Q: What does r²SCAN give for CuMg3O4 in Pm-3m?
A: The real part of the dielectric function at 633 nm is -0.77 and the ε_2 at 633 nm is 0.72.

Q: What does r2SCAN with spin–orbit coupling give for K2MnCrCl6 in I4/m?
A: The orbital contribution to the Cr magnetic moment with spins oriented along the c axis is -0.030 μ_B.

Q: What does r2SCAN+rVV10 with HSE06 band edges give for a Sr monovacancy in trigonal Ra2SrSe3 in #164 (at the defect's most favorable μ limit)?
A: The defect formation energy ΔH_D,q (q = +2, E_F = E_V) is 1.75 eV, the defect formation energy ΔH_D,q (q = -1, E_F = E_V) is 3.40 eV and the defect formation energy ΔH_D,q (q = -2, E_F = E_V) is 4.50 eV.

Q: What does r2SCAN+DMFT at 600 K with a fixed double counting give for orthorhombic Hf3TiC4 in #65 (double counting: fixed, bands: r2scan, kelvin: 600)?
A: The minimum of the magnetic-ion character at the VBM and at the CBM (DMFT, 0 if gapless or if the gap is set by a wide band) is 0.00 %.

Task: estimate the r²SCAN result for a (112) slab of tetragonal TiWAl2 in #139.
Answer: γ_surf 1.81 J/m2

Q: What does r2SCAN+rVV10 with HSE06 band edges give for the monolayer bismuth oxybromide/bismuth(0001) interface (remark: this method failed a lab check: a barrier's change between two contacts, against spectra)?
A: The E_F − E_v at the interface is 3.42 eV.

Q: What does AM05 give for hexagonal Hf4AlPC2 in #187?
A: The average volume per atom is 15.5 Å3/atom.

Q: What does r2SCAN+rVV10 with HSE06 band edges give for a S dopant on an O site in monoclinic antimony phosphate (SbPO4) in #11 (site 2e, (x, y, z) = (0.39, 0.25, 0.55), μ limit with the lowest defect E_form) (remark: further charges may be stable)?
A: The formation energy (E_F = E_g/2) is 1.00 eV.

Task: estimate the r2SCAN+rVV10 result for a-HfYTiOx (Hf:Y:Ti = 44:35:21) (remark: a learned potential made the glass; this method failed its lab check; its conductivities tend to be low).
Answer: thermal conductivity (Allen-Feldman, 300 K) 0.866 W/(m K) and thermal diffusivity (300 K) 0.344 mm²/s

Task: estimate the r²SCAN result for Al2SbP in P-4m2.
Answer: E_f -0.43 eV/atom

Task: estimate the r²SCAN result for orthorhombic La3Co2Zn3 in #63.
Answer: shortest Co–Zn distance 2.50 Å, shortest La–Zn distance 2.99 Å and shortest La–Co distance 3.00 Å

Q: What does BEEF-vdW give for monoclinic Ca4YScSe6 in #12?
A: The density of states N(E) averaged over approximately E_F ± 0.4 eV is 0.432 states/eV per atom.

Q: What does AMSET without the carriers' screening of phonons (r2SCAN's bands fitted to HSE06's, with spin-orbit coupling) give for monoclinic RbAuS3 in #15?
A: The hole mobility at 600 K (AMSET) is 1 cm²/Vs, the maximum p-type power factor at 600 K from AMSET is 3.4 μW/(cm K²), the AMSET-predicted Seebeck coefficient α at n_h = 10¹⁹ cm⁻³ and T = 600 K is 572 μV/K, the p-type zT_max at 600 K for an assumed κ_lat is 0.19, the hole mobility μ_h at 600 K along the second-highest-mobility axis (AMSET) is 1 cm²/Vs and the hole POP scattering rate at 600 K (undoped crystal) is 815.4 per ps.

Q: What does r2SCAN shifted to the HSE06 gap give for KNa3Ag2P2 in Pm?
A: The calculated optical absorption onset relative to E_g is 0.48 eV, the E_onset (direct absorption, α = 10/μm) is 1.94 eV and the photovoltaic efficiency limit of a 0.5 μm film from direct optical transitions is 20.0 %.

Q: What does r²SCAN give for tetragonal Mg2RhAu in #123?
A: The transition temperature T_c calculated with μ* set to 0.10 is 0.00 K and the transition temperature T_c calculated with μ* set to 0.16 is 0.00 K.

Q: What does HSE06 give for orthorhombic CaNi2O4 in #63?
A: The magnitude of the largest Ni magnetic moment within atomic spheres is 0.96 μ_B and the magnitude of the largest O magnetic moment within atomic spheres is 0.10 μ_B.

Task: estimate the r2SCAN+rVV10 result for C13H17N3OS in P-1.
Answer: calculated bandgap energy 3.47 eV

Q: What does r2SCAN+U give for tetragonal SrCrSi4O10 in #130?
A: The square root of the per-axis mean-square displacement (MSD) of Sr at 0 K is 0.042 Å, the square root of the per-axis mean-square displacement (MSD) of Cr at 0 K is 0.043 Å, the square root of the per-axis mean-square displacement (MSD) of Si at 0 K is 0.042 Å and the square root of the per-axis mean-square displacement (MSD) of O at 0 K is 0.064 Å.

Task: estimate the r2SCAN+rVV10 result for CuAu-ordered CuAlSe2 in P-4m2 (at 300 K).
Answer: frequency below which phonons contribute 50% of κ_L 36 1/cm and frequency below which phonons contribute 90% of κ_L 95 1/cm

Q: What does r²SCAN give for LiMnCl3 in R-3?
A: The average volume per atom is 20.5 Å3/atom.

Q: What does r2SCAN+rVV10 give for PrHg(100) on zinc indium selenide (100)?
A: The minimum atom–atom distance between film and substrate is 2.85 Å and the interface dipole Δ is -1.91 eV.

Task: estimate the r²SCAN result for skutterudite cobalt triarsenide.
Answer: average Bader charge of Co 0.13 e and average Bader charge of As -0.04 e

Task: estimate the r²SCAN result for hexagonal Nb3As2Te in #187.
Answer: E_f -0.59 eV/atom

Q: What does r2SCAN+rVV10 give for a-(Hf0.95Zr0.05)O2 (remark: a learned potential made the glass)?
A: The harmonic heat capacity at 500 K is 0.324 kJ/(kg K) and the harmonic heat capacity at 600 K is 0.335 kJ/(kg K).